Within DFT (r2SCAN), Pd5Si (No. 12) is found to have a reflectance at 450 nm of 51 %, a reflectance at 550 nm of 56 %, a reflectance at 633 nm of 61 % and a reflectance at 650 nm of 62 %.
Within r²SCAN+rVV10 with HSE06 band edges, a BaTiO3(100) [P4mm]/CdS(110) [F-43m] heterostructure is found to have a valence-band edge of BaTiO3 above that of CdS of -1.43 eV and a conduction-band edge of BaTiO3 above that of CdS of -0.259 eV.
CdKGeAs2(110) (No. 2) (top layer Cd, then As, from the bulk band edges) was studied in r²SCAN+rVV10, where its E_vac − E_VBM equals 3.90 eV.
VUSrO6 (No. 149) was studied in r²SCAN+U, where its effective density of states for holes at T = 300 K equals 5.9e+20 cm⁻³, its energy offset ΔE to the next same-spin valence band equals 1.34 eV and its energy distance to the opposite-spin VBM equals 1.44 eV.
Within r²SCAN+rVV10, ordered InAs0.25P0.75 (No. 38) is found to have a Pugh's ratio B/G of 2.09, a longitudinal sound velocity of 4.72 km s⁻¹, a transverse elastic wave velocity vt of 2.55 km s⁻¹, a mean sound velocity vm of 2.85 km s⁻¹, a Debye temperature (ΘD) of 286 K and a κph,min of 0.62 W m⁻¹ K⁻¹.
A disordered solid solution of Cr1.5Ta1.5B4 (No. 71) was studied in DFT (r2SCAN), where its average nearest-neighbor distance d(Cr–B) equals 2.34 Å and its average nearest-neighbor distance d(Ta–B) equals 2.38 Å.
CrNdB4 (No. 55) was studied in DFT (PBEsol) (remark: 4f moments left out), where its largest atomic magnetic moment equals 0.84 Bohr magnetons, its Js equals 0.00 T, its magnitude of the spin polarisation P at the Fermi energy equals 0.00 % and its energy change from FM to the most stable non-FM ordering equals -26 meV per magnetic atom.
Nb3SeI3Br4 (No. 156) (at a temperature of 300 K) was studied in r²SCAN+rVV10, where its median speed of heat-carrying phonons along the lowest-κ direction equals 1.3 km s⁻¹ and its median lifetime of phonons carrying heat along the worst-conducting direction equals 34 ps.
Within DFT (r2SCAN), AgYSe2 (No. 113) is found to have an electron Fröhlich parameter αe of 0.985, a polaron binding energy E_pol (electron) of 27 meV, an electron polaron mass of 0.47 mₑ, a hole Fröhlich coupling constant of 1.18, a hole polaron binding energy of 32 meV and a polaron-renormalised hole mass of 0.70 mₑ.
Cd2KF6 (No. 162) was studied in DFT (r2SCAN), where its nearest-neighbour Cd–F distance equals 2.18 Å and its nearest-neighbour K–F distance equals 2.68 Å.
non-crystalline Hf18.6Lu14.5Si4.1O54.7N8.2 was studied in r²SCAN+rVV10 (remark: a learned potential made the glass; this method failed its lab check; its conductivities tend to be low), where its harmonic (Allen-Feldman) thermal conductivity at 100 K equals 0.377 W m⁻¹ K⁻¹, its harmonic (Allen-Feldman) thermal conductivity at 150 K equals 0.506 W m⁻¹ K⁻¹, its harmonic (Allen-Feldman) thermal conductivity at 200 K equals 0.604 W m⁻¹ K⁻¹, its harmonic (Allen-Feldman) thermal conductivity at 250 K equals 0.675 W m⁻¹ K⁻¹, its harmonic (Allen-Feldman) thermal conductivity at 400 K equals 0.788 W m⁻¹ K⁻¹ and its harmonic (Allen-Feldman) thermal conductivity at 500 K equals 0.823 W m⁻¹ K⁻¹.
PdVTi2 (No. 123) was studied in DFT (r2SCAN), where its net magnetization equals 0.00 μB per atom.
Within DFT (r2SCAN), ZnScInO4 (Imma) is found to have a single-crystal elastic constant C44 of 81.0 GPa, a single-crystal elastic constant C55 of 77.5 GPa and a single-crystal elastic constant C66 of 53.9 GPa.
Within DFT (r2SCAN), Ti4Sr3BaO12 (No. 107) is found to have a distance to the convex hull of 5 meV per atom, a cohesive energy per atom of 6.45 eV/atom and a mass density of 5.34 g cm⁻³.
Within hybrid DFT (HSE06), Tl2Te3O7 (No. 2) is found to have a calculated Eg of 3.66 eV.
The Ca 2p photoelectron line of orthorhombic ZrCaO3 (No. 62) (reference: calcium, in space group 225) was studied in DFT (r2SCAN), where its core-electron binding energy (CEBE) measured from the VB top equals 343.80 eV, its BE shift equals -2.40 eV, its ΔBE (initial-state contribution) equals -4.86 eV and its final-state part of the XPS binding energy shift equals 2.46 eV.
Within DFT (r2SCAN), Ga5Pd4Ca2 (No. 69) is found to have a spectral width of the indefinite-permittivity range of 0.00 eV and an interband ε2 averaged over 800–2500 nm of 34.
the Al5C3N(0001) [P63/mmc]/GeS(100) [Pnma] interface was studied in r²SCAN+rVV10, where its separation work equals 0.47 J/m2, its shortest interatomic distance across the interface equals 2.83 Å and its interface dipole equals -0.08 eV.
Within revTPSS, Mo2Nb2CN3 (No. 156) (P = 6 GPa) is found to have a density of states within about 0.2 eV of the Fermi energy of 0.370 states/eV per atom.
Rh4MgGe6 (No. 121) was studied in DFT (r2SCAN), where its G-modulus equals 68.4 GPa, its tensile modulus equals 177 GPa, its negative ratio of transverse to axial strain equals 0.30, its mass density equals 7.72 g cm⁻³, its bulk modulus equals 144 GPa and its A^U equals 0.27.
Within r²SCAN+rVV10, InBiPb2S5 (No. 36) is found to have a nearest-neighbour In–S distance of 2.41 Å, a nearest-neighbour Bi–S distance of 2.67 Å and a nearest-neighbour Pb–S distance of 2.86 Å.
RuCu2Ba3O9 (No. 164) was studied in DFT (r2SCAN), where its G-modulus equals 51.0 GPa, its tensile modulus equals 135 GPa, its negative ratio of transverse to axial strain equals 0.32, its mass density equals 6.82 g cm⁻³, its bulk modulus equals 124 GPa and its A^U equals 2.8.
AuRh2 (No. 164) was studied in r²SCAN+SOC, where its density of states within about 0.2 eV of the Fermi energy equals 1.272 states/eV per atom.
Within r²SCAN+U+rVV10, MnH2I4 (No. 2) is found to have an energy offset ΔE to the next same-spin valence band of 0.31 eV.